First-principles data

r2SCAN+rVV10 predicts that LuRbSe2 in P6_3/mmc has a unit-cell volume (Z = 2) of 230.7 Å³. r2SCAN+D3(BJ) predicts that ordered Na2S0.5Se0.5 in Amm2 has a unit-cell volume of 247.8 Å³ and a number of atoms in the cell of 12. DFT (LDA) predicts that In2GaAlP4 in P3m1 has a unit-cell volume (8 atoms) of 178.6 Å³. r2SCAN+rVV10 gives CaH6O6Pt in R3 a unit-cell volume (hexagonal axes, 42 atoms) of 376.3 Å³ and a volume per atom of 8.960 Å³.